Computed values

We ran HISS on tetragonal Fe6TlGe (P4/mmm, No. 123) (remark: doubtful: it relaxed to a cell whose proportions differ from the given one's by over 8%) and found that its net magnetization is 2.33 μB/atom.
We ran r²SCAN on tetragonal Ta3Ru4In2 (I4/mmm, No. 139) (remark: the magnetic order is undecided) and found that its net magnetization is 0.02 μB/atom.
We ran r²SCAN on trigonal Co3NiSn2 (P-3, No. 147) (remark: the magnetic order is undecided) and found that its net magnetization is 0.92 μB/atom.
We ran r²SCAN on cubic Hf3Cu4Sn4 (P-43m, No. 215) and found that its net magnetization is 0.00 μB/atom.
When AgCo4 (I4/m) is calculated with r²SCAN, the net magnetization is 1.46 μB/atom.
We ran r²SCAN on Ta2Nb3O12 (Pbcn) and found that its net magnetization is 0.04 μB/atom.
When monoclinic Gd3VO5(OH)3 (P2_1/m, No. 11) is calculated with r2SCAN+U, the net magnetization is 0.00 μB/atom.
We ran r²SCAN on tetragonal Sc2CrAg (P4/mmm, No. 123) and found that its net magnetization is 0.61 μB/atom.
We ran r²SCAN on hexagonal MgRu2Ir3 (P-62m, No. 189) and found that its net magnetization is 0.00 μB/atom.
We ran HSE on trigonal Cu2FeAlO4 (P-3m1, No. 164) (+2% biaxial strain in the (10-10) plane) and found that its net magnetization is 0.12 μB/atom.
When orthorhombic CsBiHgTe3 (Cmcm, No. 63) is calculated with r2SCAN+rVV10, the net magnetization is 0.00 μB/atom.
When hexagonal LaRu3B2 (P6/mmm, No. 191) is calculated with r²SCAN, the net magnetization is 0.00 μB/atom.
When orthorhombic TiFe2B4 (Immm, No. 71) is calculated with r²SCAN (remark: the magnetic order is undecided), the net magnetization is 0.63 μB/atom.
When antifluorite Mg2Ge (Fm-3m, No. 225) is calculated with r²SCAN, the net magnetization is 0.00 μB/atom.
When CuOsO3 (R-3c) is calculated with HSE, the net magnetization is 0.00 μB/atom.
We ran r²SCAN on cubic Ru2CrGa (Fm-3m, No. 225) and found that its net magnetization is 0.00 μB/atom.
We ran r²SCAN on cubic FeTe2 (Pa-3, No. 205) and found that its net magnetization is 0.00 μB/atom.
When hexagonal ZrMn6AlIn3Sn2 (P-6m2, No. 187) (spins alternating (0001) planes) is calculated with MS-PBEl, the net magnetization is 0.00 μB/atom.
We ran r2SCAN+U on NaFeTi3O8 (Cm) and found that its net magnetization is 0.00 μB/atom.
We ran r²SCAN on rhombohedral DyLu2Co9 (R-3m, No. 166) (remark: 4f moments left out) and found that its net magnetization is 1.06 μB/atom.
We ran rVV10 on UO2 (Fm-3m) (remark: in its own antiferromagnetic order) and found that its net magnetization is 0.00 μB/atom.
When tetragonal Zr2CoIr2CuAl2 (P-4m2, No. 115) is calculated with r²SCAN, the net magnetization is 0.00 μB/atom.
We ran r²SCAN on cubic BaCaRh4 (F-43m, No. 216) and found that its net magnetization is 0.17 μB/atom.
When orthorhombic Mn2Ni (Pnma, No. 62) is calculated with r²SCAN, the net magnetization is 0.00 μB/atom.